double perovskite calcium orthotellurate, O monovacancy, site multiplicity 4, Wyckoff letter e, coordinates 0.17 0.18 0.45 | DD-RSH-CAM (remark: further charges may be stable) | transition level ε(0/2+) measured from the VBM 3.81 eV | transition level ε(0/2+) measured down from the CBM 3.47 eV